When PdI2Br2 (space group Pbam) is calculated with rev-vdW-DF2, the cell volume V (10 atoms) is 303.4 Å³.

When GeCl2·2H2O (space group P21/c) is calculated with r2SCAN+rVV10, the unit cell volume is 496.1 Å³ and the number of formula units Z is 4.